Calculated properties

KNaO in P4/nmm, temperature: 300, carriers: electrons, doping: 19 by AMSET in r2SCAN -> AMSET electron drift mobility at room temperature 25 cm2/V·s, AMSET thermopower at n = 10¹⁹ cm⁻³ and T = 300 K -161 μV K⁻¹, maximum n-type power factor at room temperature (AMSET) 2.8 μW/(cm K²)